First-principles data

With DFT-r2SCAN, we obtain for K₂BaFeS₄ (space group C2) a ρ_calc of 2.95 g/cm^3, a decomposition energy ΔE_d (compound minus competing phases) of 154 meV atom⁻¹ and a cohesive energy of 3.78 eV per atom.
Calculations on BiMnVO₅ (space group P1̄) with DFT-PBEsol yield a ρ_calc of 5.99 g/cm^3.
With DFT-r2SCAN, we obtain for AgCo₃CrSe₅ (space group P3m1) a ρ_calc of 5.70 g/cm^3 and a cohesive energy of 3.70 eV per atom.
With r²SCAN+rVV10, we obtain for Bi2AcO4I (space group P4/mmm) a ρ_calc of 8.69 g/cm^3 and a cohesive energy of 4.80 eV per atom.
Calculations on Sc₂BeC₂ (space group I4/mmm) with r²SCAN+rVV10 yield a ρ_calc of 3.23 g/cm^3, a decomposition energy ΔE_d (compound minus competing phases) of 81 meV atom⁻¹, a cohesive energy of 6.06 eV per atom and an electronic density of states at the Fermi level N(E_F) of 0.31 per eV per atom.
Calculations on BeB₂S₄ (space group I4̄2m) with DFT-r2SCAN yield a ρ_calc of 2.70 g/cm^3, a decomposition energy ΔE_d (compound minus competing phases) of 90 meV atom⁻¹ and a cohesive energy of 4.61 eV per atom.
Calculations on Ca4Ir (space group Fd-3m) with DFT-r2SCAN yield a ρ_calc of 2.81 g/cm^3, a decomposition energy ΔE_d (compound minus competing phases) of 279 meV atom⁻¹, a cohesive energy of 3.09 eV per atom and an electronic density of states at the Fermi level N(E_F) of 0.43 per eV per atom.
With DFT-r2SCAN, we obtain for vacancy-ordered double perovskite K₂SnBr₆ (space group Fm3̄m) a ρ_calc of 3.72 g/cm^3, a decomposition energy ΔE_d (compound minus competing phases) of 16 meV atom⁻¹ and a cohesive energy of 2.79 eV per atom. In the lab, K2SnBr6 (phase not stated) shows a density of 3.78 g/cm³.
Calculations on LaGd₂Fe (space group Pnma) with DFT-PBE yield a ρ_calc of 7.70 g/cm^3, a decomposition energy ΔE_d (compound minus competing phases) of 35 meV atom⁻¹, a cohesive energy of 4.12 eV per atom and an electronic density of states at the Fermi level N(E_F) of 1.14 per eV per atom.
With DFT-PBE, we obtain for LaMgPd (space group P6̄2m) a ρ_calc of 6.15 g/cm^3, a decomposition energy ΔE_d (compound minus competing phases) of -17 meV atom⁻¹, a cohesive energy of 3.81 eV per atom and an electronic density of states at the Fermi level N(E_F) of 0.78 per eV per atom.
With DFT-r2SCAN, we obtain for Ce₂ThO₆ (space group Immm) a ρ_calc of 8.12 g/cm^3, a decomposition energy ΔE_d (compound minus competing phases) of 7 meV atom⁻¹ and a cohesive energy of 7.31 eV per atom.
Calculations on KPH₂ (space group P2₁/m) with r²SCAN+rVV10 yield a ρ_calc of 1.53 g/cm^3, a decomposition energy ΔE_d (compound minus competing phases) of -54 meV atom⁻¹ and a cohesive energy of 2.64 eV per atom.